Calculated properties

We ran r²SCAN on GdTeBr in Pmmn, no. 59 and found that its magnetic moment per formula unit is 0.00 μB.

We ran HSE on the nickel iron oxide Ni13Fe2O16 in C2/m, no. 12 and found that its magnetic moment per formula unit is 0.00 μB.

We ran r²SCAN+rVV10 on the lanthanum rhodium phosphide LaRhP in I4_1md, no. 109 and found that its magnetic moment per formula unit is 0.00 μB.

We ran r²SCAN on the cobalt nickel germanide CoNi2Ge2 in Cmcm, no. 63 and found that its magnetic moment per formula unit is 0.00 μB.

When β-NaFeO2-type zinc germanium nitride is calculated with r²SCAN+rVV10, the magnetic moment per formula unit is 0.00 μB.

When Mn3Ir intermetallic in P6_3/mmc, no. 194 is calculated with r²SCAN, the magnetic moment per formula unit is 4.01 μB.

When BaSrIrNiO6 in F-43m, no. 216 is calculated with HSE (remark: another spin order may be lower), the magnetic moment per formula unit is 5.0 μB.

When Y4Ir5 intermetallic in P6_3/mmc, no. 194 is calculated with r²SCAN (remark: the magnetic order is undecided), the magnetic moment per formula unit is 0.00 μB.

When MgScCo3Ni in R3m is calculated with r²SCAN, the magnetic moment per formula unit is 4.02 μB.

We ran r²SCAN on Zr2TlB3 in P-3m1 and found that its magnetic moment per formula unit is 0.4 μB.

When AsP6 in P2, no. 3 is calculated with vdW-DF3-opt2, the magnetic moment per formula unit is 0.00 μB.

We ran r²SCAN on the strontium terbium magnesium oxide SrTb2MgO5 in Immm, no. 71 (remark: 4f moments left out) and found that its magnetic moment per formula unit is 0.00 μB.